Ni2 Sb2 Y1 (space group No. 129) by r²SCAN => ΔE$_{hull}$ 93 meV per atom, E$_{coh}$ 4.31 eV atom⁻¹, N(E$_F$) 0.39 per eV per atom, band-structure Sommerfeld coefficient γ$_{band}$ 4.65 mJ/(mol K²), crystal density 7.79 g/cm³, SOC-corrected formation energy -0.600 eV atom⁻¹
Ti6Al2O, (0001) film, about 9 Å thick (on the ordered crystal's own axes), with Zr for the outermost Ti by PBEsol+DMFT => electronic specific heat coefficient 26.973 mJ/(mol K²)
Fe2 Ge3 O8 (space group No. 12) by r2SCAN+U => C$_V$ at 50 K 23 J/(mol K), C$_V$ at 100 K 78 J/(mol K), C$_V$ at 200 K 176 J/(mol K), C$_V$ at 298 K 234 J/(mol K), C$_V$ at 600 K 296 J/(mol K), C$_V$ at 1000 K 313 J/(mol K)
Mn2Pd6Sn (space group P-1) by r²SCAN => ΔE$_{hull}$ 50 meV per atom, E$_{coh}$ 4.26 eV atom⁻¹, N(E$_F$) 0.36 per eV per atom, band-structure Sommerfeld coefficient γ$_{band}$ 7.65 mJ/(mol K²), crystal density 10.36 g/cm³, SOC-corrected formation energy -0.444 eV atom⁻¹
Ir1 Se4 Ti1 (space group No. 12) by r2SCAN+rVV10 => ΔE$_{hull}$ 85 meV per atom, E$_{coh}$ 4.66 eV atom⁻¹, N(E$_F$) 0.47 per eV per atom, band-structure Sommerfeld coefficient γ$_{band}$ 6.60 mJ/(mol K²), crystal density 7.25 g/cm³, SOC-corrected formation energy -0.777 eV atom⁻¹
Zr2PdPtCu2Al2 (space group P-4m2) by r²SCAN => ΔE$_{hull}$ 51 meV per atom, E$_{coh}$ 5.23 eV atom⁻¹, N(E$_F$) 0.37 per eV per atom, band-structure Sommerfeld coefficient γ$_{band}$ 7.04 mJ/(mol K²), crystal density 8.70 g/cm³, SOC-corrected formation energy -0.706 eV atom⁻¹
Cd3Al2Si3O12 (space group Ia-3d) by r²SCAN => lattice vibrational entropy at 50 K 16 J/(mol K), lattice vibrational entropy at 100 K 66 J/(mol K), lattice vibrational entropy at 200 K 192 J/(mol K), lattice vibrational entropy at 298 K 310 J/(mol K), lattice vibrational entropy at 600 K 588 J/(mol K), lattice vibrational entropy at 1000 K 824 J/(mol K)
Co1 Hf1 Mo1 Ti1 (space group No. 99) by r²SCAN => ΔE$_{hull}$ 88 meV per atom, E$_{coh}$ 5.53 eV atom⁻¹, N(E$_F$) 0.80 per eV per atom, band-structure Sommerfeld coefficient γ$_{band}$ 7.56 mJ/(mol K²), crystal density 10.01 g/cm³, SOC-corrected formation energy -0.187 eV atom⁻¹